Simulation summary

PBEsol gives TiCu2Ga (Fm-3m) a unit cell volume of 209.2 Å³, a number of formula units Z of 4 and a volume per atom of 13.07 Å³.
LDA gives CaZnAsCl (R3̄m) a unit cell volume (hexagonal axes) of 518.0 Å³ and a number of atoms in the cell of 24.